DFT results

crystal; symmetry; functional; remark; result
Al2Rh2Ba; I4/mmm; GGA-PBEsol; -; total magnetic moment per formula unit 0.00 μB
NiWO4 (nickel tungsten oxide); P21/c; r2SCAN+U; -; total spin moment 0.00 μB/formula unit
Sm6Ge3Se14; P3; r2SCAN+rVV10; 4f moments left out; magnetic moment 0.00 μB per formula unit
VMo2C; P63/mmc; HSE06 hybrid DFT; another spin order may be lower; total magnetic moment 0.96 μB/formula unit
SmLiTe2; R-3m; r2SCAN+SOC; other calculations of this phase find no net moment; magnetic moment per formula unit 5.19 μB
BeZrC; P-6m2; r2SCAN meta-GGA; -; magnetic moment 0.00 μB/formula unit
Na2Sb2Ni2O7; C2/m; r2SCAN meta-GGA; -; total spin moment 0.00 μB per formula unit
Sr2(CN2)Cl2; C2/m; r2SCAN+rVV10; -; magnetic moment per formula unit 0.00 μB
Ag3HgAsO4Te; P212121; r2SCAN meta-GGA; -; net moment per formula unit 0.00 μB
Ru2CaSrO6; Imm2; r2SCAN meta-GGA; another spin order may be lower; magnetic moment 4.00 μB per formula unit
FeSc2SrO6; R-3; HSE06 hybrid DFT; another spin order may be lower; total magnetic moment 2.0 μB per formula unit
NiRh2; Pmmn; GGA-PBEsol; another spin order may be lower; total magnetic moment 0.76 μB per formula unit